When Sr2Ag5Al5 (Amm2) is calculated with r2SCAN, the Bader partial charge averaged over Sr sites is 1.40 e, the Bader partial charge averaged over Ag sites is -1.35 e and the Bader partial charge averaged over Al sites is 0.79 e.
We ran r2SCAN on Zn2Pd3Sr2 (C2/m) and found that its Bader partial charge averaged over Sr sites is 1.32 e, its Bader partial charge averaged over Pd sites is -0.87 e and its Bader partial charge averaged over Zn sites is -0.02 e.
When gamma-Zn11Co2 is calculated with r2SCAN, the Bader partial charge averaged over Co sites is -0.32 e and the Bader partial charge averaged over Zn sites is 0.06 e.
When Zn5Ni6Nb (P2/m) is calculated with r2SCAN, the Bader partial charge averaged over Nb sites is 1.13 e, the Bader partial charge averaged over Ni sites is -0.35 e and the Bader partial charge averaged over Zn sites is 0.19 e.
When Cd2SiAs4 (Pnma) is calculated with r2SCAN, the Bader partial charge averaged over Cd sites is 0.59 e, the Bader partial charge averaged over Si sites is 1.18 e and the Bader partial charge averaged over As sites is -0.59 e.
We ran r2SCAN+rVV10 on AuK3Rb2P2 (P63/mmc) and found that its Bader partial charge averaged over Rb sites is 0.69 e, its Bader partial charge averaged over K sites is 0.74 e, its Bader partial charge averaged over Au sites is -0.76 e and its Bader partial charge averaged over P sites is -1.42 e.
When NiNbP8 (P-31c) is calculated with r2SCAN, the Bader partial charge averaged over Nb sites is 1.42 e, the Bader partial charge averaged over Ni sites is 0.24 e and the Bader partial charge averaged over P sites is -0.21 e.
When RhNi3Fe (P1) is calculated with r2SCAN, the Bader partial charge averaged over Fe sites is 0.53 e, the Bader partial charge averaged over Ni sites is -0.03 e and the Bader partial charge averaged over Rh sites is -0.42 e.
When Cu2BaSb4 (Fddd) is calculated with r2SCAN+rVV10, the Bader partial charge averaged over Ba sites is 1.40 e, the Bader partial charge averaged over Cu sites is -0.06 e and the Bader partial charge averaged over Sb sites is -0.32 e.
When Hf4PdGa3 (Pmm2) is calculated with r2SCAN, the Bader partial charge averaged over Hf sites is 1.46 e, the Bader partial charge averaged over Pd sites is -1.85 e and the Bader partial charge averaged over Ga sites is -1.32 e.
When C11H19NO (P21) is calculated with r2SCAN+rVV10, the Bader partial charge averaged over C sites is 0.06 e, the Bader partial charge averaged over H sites is 0.09 e, the Bader partial charge averaged over O sites is -1.19 e and the Bader partial charge averaged over N sites is -1.12 e.
When GaPd3Y2Ge4 (P-4m2) is calculated with r2SCAN, the Bader partial charge averaged over Y sites is 1.76 e, the Bader partial charge averaged over Pd sites is -0.90 e, the Bader partial charge averaged over Ga sites is 0.24 e and the Bader partial charge averaged over Ge sites is -0.27 e.
When RhNiHf4 (I422) is calculated with r2SCAN, the Bader partial charge averaged over Hf sites is 0.89 e, the Bader partial charge averaged over Ni sites is -1.53 e and the Bader partial charge averaged over Rh sites is -2.04 e.
When La4RhPt2 (C2/m) is calculated with r2SCAN, the Bader partial charge averaged over La sites is 1.23 e, the Bader partial charge averaged over Rh sites is -1.48 e and the Bader partial charge averaged over Pt sites is -1.72 e.
We ran r2SCAN+rVV10 on CeOI (P4/nmm) and found that its Bader partial charge averaged over Ce sites is 2.03 e, its Bader partial charge averaged over O sites is -1.33 e and its Bader partial charge averaged over I sites is -0.69 e.
We ran r2SCAN on GaFeIr2 (Fm-3m) and found that its Bader partial charge averaged over Ir sites is -0.85 e, its Bader partial charge averaged over Fe sites is 0.88 e and its Bader partial charge averaged over Ga sites is 0.82 e.